Computed values

A random mixed crystal of AgRh$_{0.5}$Ga$_{0.5}$O$_2$ [R$\bar{3}$m] was studied in r²SCAN, where its enthalpy of mixing equals -9.7 meV per atom, its solid-solution interaction parameter W equals -0.155 eV per shared site, its crystal density equals 7.60 g/cm3 and its volume expansion relative to Vegard's rule equals 0.0 %.
Within HSE06, the (010) monoclinic NiScLaS$_3$ surface [P2$_1$/m] (d$_{slab}$ = 3.7 Å) is found to have a CBM depth below vacuum of 2.86 eV.
Electrons in SrAg2GeSe4 [I222] was studied in HSE06 with spin–orbit coupling, where its (PF/τ)_max (300 K) equals 11 ×10¹⁰ W/(m K² s), its (PF/τ)_max (600 K) equals 26 ×10¹⁰ W/(m K² s) and its (PF/τ)_max (900 K) equals 39 ×10¹⁰ W/(m K² s).
tetragonal ordered Ba$_{0.8}$Sr$_{0.2}$O [I4/m] was studied in r²SCAN, where its K/μ equals 1.95, its compressional wave velocity equals 4.74 km s⁻¹, its sound velocity v$_T$ (shear mode) equals 2.61 km s⁻¹, its mean sound velocity v$_m$ equals 2.91 km s⁻¹, its T$_{Debye}$ equals 317 K and its minimum lattice thermal conductivity equals 0.74 W m-1 K-1.